At the r2SCAN meta-GGA level, half-Heusler GdNiBi shows an rms vibrational amplitude of gadolinium along a single axis at T = 298 K of 0.075 Å, an rms vibrational amplitude of nickel along a single axis at T = 298 K of 0.090 Å and an rms vibrational amplitude of bismuth along a single axis at T = 298 K of 0.074 Å.
According to r²SCAN+rVV10, Tl2Sr2USe6 [C2/m] has an E_f of -1.37 eV atom⁻¹.
At the r²SCAN+U+rVV10 level, rhombohedral rubidium calcium manganese bromide (Rb2CaMnBr6) [R-3] shows a V/N of 32.3 Å^3/atom.
According to r²SCAN+rVV10 with HSE06 band edges, Se on Sb's site in ScSbSe3 [P21/m] has a ZPL (e⁻ capture at q = -1) of 0.75 eV.
According to r2SCAN meta-GGA, Y5Rh4In [P4/mmm] has a calculated bandgap energy of 0.00 eV.
According to SevenNet-0 (machine-learned potential), ScWF6 [Fm-3m] has a frequency of the lowest Γ-point optical mode (negative values denote imaginary frequencies) of -38.58 cm^-1.
At the MACE-MPA-0+D3(BJ) (machine-learned potential) level, rhombohedral HgMg4Se2Te3 [R3m] shows a V/N of 30.7 Å^3/atom.
At the r2SCAN meta-GGA level, BaMg6Zn3 [P21/m] shows a Ba 5d PDOS at E_F (states/eV/Ba atom) of 1.14 and a Zn 3d PDOS at E_F (states/eV/Zn atom) of 0.005.